Simulation summary

According to r2SCAN meta-GGA, trigonal InGaAl2N4 [P3m1] has a unit-cell volume of 95.19 Å³ and a number of formula units Z of 1.